DFT results

Crystal; Symmetry; System; Method; Result
Pt0.619Nb0.381Se2; P-3m1; random alloy; r²SCAN+rVV10; "mean nearest-neighbour Pt–Se distance 2.52 angstrom; mean nearest-neighbour Nb–Se distance 2.63 angstrom"
LaLu0.25Rh0.75O3; Pnma; random alloy; r2SCAN meta-GGA; "mean nearest-neighbour Lu–O distance 2.16 angstrom; mean nearest-neighbour Rh–O distance 2.07 angstrom"
Cr0.5Mn0.5B4; Pnnm; random alloy; r2SCAN meta-GGA; "mean nearest-neighbour Cr–B distance 2.16 angstrom; mean nearest-neighbour Mn–B distance 2.15 angstrom"
Cu2Zn0.25Fe0.75GeS4; I-42m, #121; random alloy; r2SCAN meta-GGA; "mean nearest-neighbour Zn–S distance 2.35 angstrom; mean nearest-neighbour Fe–S distance 2.32 angstrom"
SnSe1.848O0.152; P-3m1; random alloy; r²SCAN+rVV10; "mean nearest-neighbour Sn–Se distance 2.71 angstrom; mean nearest-neighbour Sn–O distance 2.16 angstrom"
CaVCrO4; P2_1/c, #14; random alloy; r²SCAN+U; "mean nearest-neighbour V–O distance 2.04 angstrom; mean nearest-neighbour Cr–O distance 2.02 angstrom"
Ti2Ga0.75Ge0.25C; P63/mmc; random alloy; r2SCAN meta-GGA; "mean nearest-neighbour Ti–Ga distance 2.80 angstrom; mean nearest-neighbour Ti–Ge distance 2.79 angstrom; mean separation between nearest-neighbor gallium atoms 3.06 angstrom; mean nearest-neighbour Ga–Ge distance 3.09 angstrom; mean separation between nearest-neighbor germanium atoms 3.15 angstrom"